Calculated properties

Calculations on gamma-GaSe (R3m) with r2SCAN with the gap of HSE06, with independent particles yield a largest principal static electronic refractive index n(0) of 2.71 and a Wemple–DiDomenico oscillator energy of 5.6 eV.